Calculated properties

Compound, Theory, Cell volume per atom [Å^3/atom]
2H-MoSe2, r²SCAN+D4, 21.3